Calculated properties

At the DFT (PBEsol) level, AlCsTe2 in #15 shows a calculated bandgap of 1.98 eV. At the MS-B86bl level, NbLaSr2O6 in #148 shows a calculated bandgap of 3.59 eV.